Calculated properties

Compound & Symmetry & Theory & Spectral width of the hyperbolic regime [eV] & Mean imaginary dielectric constant ε₂ due to interband transitions at wavelengths of 800 to 2500 nm \\
\hline
yttrium nickel iridium silicide (Y2Ni3IrSi4) & P-4m2, No. 115 & r2SCAN & 0.00 & 25 \\